DFT results

crystal, symmetry, system, theory, remark, result
S₂Sn, "R3̄m, No. 166", electron carriers, HSE06 + SOC, -, maximum power factor per unit relaxation time (PF/τ) at 300 K 17 ×10¹⁰ W/(m K² s); maximum power factor per unit relaxation time (PF/τ) at 600 K 42 ×10¹⁰ W/(m K² s); maximum power factor per unit relaxation time (PF/τ) at 900 K 70 ×10¹⁰ W/(m K² s)
Cl₆TeTl₂, "Fm3̄m, No. 225", electron carriers, r²SCAN + SOC, -, maximum power factor per unit relaxation time (PF/τ) at 300 K 14 ×10¹⁰ W/(m K² s); maximum power factor per unit relaxation time (PF/τ) at 600 K 29 ×10¹⁰ W/(m K² s); maximum power factor per unit relaxation time (PF/τ) at 900 K 34 ×10¹⁰ W/(m K² s)
CaGa2As2, R-3m, electrons, r²SCAN + SOC, "The undoped crystal's own electrons and holes change the coefficient by 10 μV/K or more up to 10¹⁸ per cm³ at 300 K, up to 10¹⁹ at 600 K and up to 10¹⁹ at 900 K, and the second set's often at heavier doping and lower temperature too. Those values hang on the gap, and on giving electrons and holes the same relaxation time. r2SCAN usually makes a gap too narrow. HSE06 gives these bands a gap of 0.38 eV", maximum PF/τ at 300 K with a Seebeck coefficient of at least 100 μV/K in magnitude 7.0 ×10¹⁰ W/(m K² s); maximum PF/τ at 600 K with a Seebeck coefficient of at least 100 μV/K in magnitude 45 ×10¹⁰ W/(m K² s)
BiGaO₅Zr, "C2/c, No. 15", hole carriers, r²SCAN + SOC, -, maximum PF/τ at 300 K with a Seebeck coefficient of at least 100 μV/K in magnitude 5.7 ×10¹⁰ W/(m K² s)
CdS₄Sc₂ thiospinel, -, hole carriers, HSE06 + SOC, -, maximum PF/τ at 300 K with a Seebeck coefficient of at least 100 μV/K in magnitude 11 ×10¹⁰ W/(m K² s)
BaSrTe₄, "P4/nbm, No. 125", hole carriers, HSE06 + SOC, -, maximum power factor per unit relaxation time (PF/τ) at 300 K 3.7 ×10¹⁰ W/(m K² s); maximum power factor per unit relaxation time (PF/τ) at 600 K 10 ×10¹⁰ W/(m K² s); maximum power factor per unit relaxation time (PF/τ) at 900 K 18 ×10¹⁰ W/(m K² s)
O₈Se₂SrTl₂, "R3̄m, No. 166", electron carriers, r²SCAN + SOC, -, maximum power factor per unit relaxation time (PF/τ) at 300 K 5.4 ×10¹⁰ W/(m K² s); maximum power factor per unit relaxation time (PF/τ) at 600 K 18 ×10¹⁰ W/(m K² s); maximum power factor per unit relaxation time (PF/τ) at 900 K 30 ×10¹⁰ W/(m K² s)
Bi₂OS₂, "Cmc2₁, No. 36", electron carriers, r²SCAN + SOC, "The undoped crystal's own electrons and holes change the coefficient by 10 μV/K or more up to 10¹⁸ per cm³ at 900 K, and the second set's often at heavier doping and lower temperature too. Those values hang on the gap, and on giving electrons and holes the same relaxation time. r2SCAN usually makes a gap too narrow. HSE06 gives these bands a gap of 1.29 eV", maximum PF/τ at 300 K with a Seebeck coefficient of at least 100 μV/K in magnitude 2.6 ×10¹⁰ W/(m K² s); maximum PF/τ at 600 K with a Seebeck coefficient of at least 100 μV/K in magnitude 7.4 ×10¹⁰ W/(m K² s)
BO₃Rh, "R3̄c, No. 167", electron carriers, r²SCAN + SOC, "The undoped crystal's own electrons and holes change the coefficient by 10 μV/K or more up to 10¹⁸ per cm³ at 900 K, and the second set's often at heavier doping and lower temperature too. Those values hang on the gap, and on giving electrons and holes the same relaxation time. r2SCAN usually makes a gap too narrow. HSE06 gives these bands a gap of 3.13 eV", maximum power factor per unit relaxation time (PF/τ) at 300 K 29 ×10¹⁰ W/(m K² s); maximum power factor per unit relaxation time (PF/τ) at 600 K 60 ×10¹⁰ W/(m K² s); maximum power factor per unit relaxation time (PF/τ) at 900 K 74 ×10¹⁰ W/(m K² s)
AgBO₂, "Cc, No. 9", electron carriers, HSE06 + SOC, -, maximum power factor per unit relaxation time (PF/τ) at 300 K 4.0 ×10¹⁰ W/(m K² s); maximum power factor per unit relaxation time (PF/τ) at 600 K 11 ×10¹⁰ W/(m K² s); maximum power factor per unit relaxation time (PF/τ) at 900 K 20 ×10¹⁰ W/(m K² s)
O₇Sc₃V, "C222₁, No. 20", electron carriers, HSE06 + SOC, -, maximum power factor per unit relaxation time (PF/τ) at 300 K 8.9 ×10¹⁰ W/(m K² s); maximum power factor per unit relaxation time (PF/τ) at 600 K 20 ×10¹⁰ W/(m K² s); maximum power factor per unit relaxation time (PF/τ) at 900 K 27 ×10¹⁰ W/(m K² s)
C₄H₁₄CdCl₄N₂, "P2₁/c, No. 14", electron carriers, HSE06 + SOC, -, maximum power factor per unit relaxation time (PF/τ) at 300 K 4.8 ×10¹⁰ W/(m K² s); maximum power factor per unit relaxation time (PF/τ) at 600 K 12 ×10¹⁰ W/(m K² s); maximum power factor per unit relaxation time (PF/τ) at 900 K 19 ×10¹⁰ W/(m K² s)
SnB4O7, Pmn21, electrons, HSE06 + SOC, -, maximum power factor per unit relaxation time (PF/τ) at 300 K 3.2 ×10¹⁰ W/(m K² s); maximum power factor per unit relaxation time (PF/τ) at 600 K 9.3 ×10¹⁰ W/(m K² s); maximum power factor per unit relaxation time (PF/τ) at 900 K 16 ×10¹⁰ W/(m K² s)
PbC12N4H10Cl2, P-1, holes, HSE06 + SOC, -, maximum power factor per unit relaxation time (PF/τ) at 300 K 9.1 ×10¹⁰ W/(m K² s); maximum power factor per unit relaxation time (PF/τ) at 600 K 9.7 ×10¹⁰ W/(m K² s)
As₂O₇SrZn, "P2₁/c, No. 14", electron carriers, r²SCAN + SOC, -, maximum power factor per unit relaxation time (PF/τ) at 300 K 2.7 ×10¹⁰ W/(m K² s); maximum power factor per unit relaxation time (PF/τ) at 600 K 7.7 ×10¹⁰ W/(m K² s); maximum power factor per unit relaxation time (PF/τ) at 900 K 14 ×10¹⁰ W/(m K² s)
In₂SSe, "R3m, No. 160", electron carriers, r²SCAN + SOC, "The undoped crystal's own electrons and holes change the coefficient by 10 μV/K or more up to 10¹⁸ per cm³ at 300 K, up to 10¹⁹ at 600 K and up to 10²⁰ at 900 K, and the second set's often at heavier doping and lower temperature too. Those values hang on the gap, and on giving electrons and holes the same relaxation time. r2SCAN usually makes a gap too narrow. HSE06 gives these bands a gap of 0.49 eV", maximum PF/τ at 300 K with a Seebeck coefficient of at least 100 μV/K in magnitude 13 ×10¹⁰ W/(m K² s); maximum PF/τ at 600 K with a Seebeck coefficient of at least 100 μV/K in magnitude 64 ×10¹⁰ W/(m K² s)